Calculated properties

formula  space group  experiment  functional  remark  formation energy [eV per atom]
Ca2CuNiN2  Pmmm  -  r²SCAN  -  -0.7
Ga3Y6Ca2Si  I4mm, No. 107  -  HSE06  -  -0.4
VSe3  P21/m, No. 11  -  r2SCAN+rVV10  -  -0.6
SrScRhS4  P21/m  -  r²SCAN  -  -1.7
MnBaCl6  C2/c, No. 15  -  r2SCAN+U+rVV10  -  -1.7
Ir6RuTi  P4/mmm, No. 123  -  r²SCAN  -  -0.4
AgPd3Ba2Ge4  P-4m2, No. 115  -  r²SCAN  -  -0.6
GaPb2BaO4F  I4/mcm, No. 140  -  LDA  doubtful: it includes the strain energy of another functional's geometry  -2.1
potassium orthovanadate  P213, No. 198  -  r2SCAN+U  -  -2.3
Au5Pt  C2/m, No. 12  -  PBEsol  -  0.0
rutile copper(II) fluoride  P42/mnm, No. 136  CuF2 (monoclinic, P21/c): formation enthalpy -538.9 kJ/mol, or -1.862 eV/atom (298 K)  r²SCAN  -  -1.8
V3Te  Pm-3m, No. 221  -  PBEsol  -  0.0
MoNiN2  P63/mmc, No. 194  -  r²SCAN  -  -0.3
SnHgS  P3m1, No. 156  -  r2SCAN+rVV10  -  -0.2
PuF4  Fmmm  PuF4 (C2/c): formation enthalpy -1846 kJ/mol  r2SCAN+rVV10  -  -3.8
W3Pb  Pm-3n  -  AM05  -  0.8
Sc7P3  P63mc  -  r²SCAN  -  -1.1
Ag5FBr4  I4/mmm  -  WC  -  -0.5
calcium tetraborate  Pmn21, No. 31  CaB4O7 (P21/c): formation enthalpy -798.8 kcal/mol (single crystal, 298 K)  HSE06  -  -2.7
Al4Ni2IrPt  Amm2, No. 38  -  MACE-MPA-0 (machine-learned potential)  -  -0.8
Zn3Cu2O4  P-3m1, No. 164  -  r²SCAN  -  -1.2
Pb2Bi2Te4S  P-3m1  -  r2SCAN+rVV10  -  -0.4
L12 Rh3Ta  Pm-3m, No. 221  -  PBE  -  -0.6
Hf3B2  P4/mbm  -  OFR2  -  -0.5
Sc2TiO5  Cmcm  -  r2SCAN+U  -  -3.7
Sn4PbSe5  R-3m, No. 166  -  PET-OMat-S (machine-learned potential)  -  -0.5
Rb2InHfV3O12  P213  -  r2SCAN+U  -  -2.6
MgHgSe2  Pmn21  -  r²SCAN  -  -0.9
MgPb4TeSe4  I4/m, No. 87  -  PBEsol  -  -0.6
Ag5PdMg4  C2/m, No. 12  -  r²SCAN  -  -0.2
Zn16AgCa2  R3m, No. 160  -  r²SCAN  -  -0.2
OsMn4Ta  F-43m, No. 216  -  MS0  -  0.0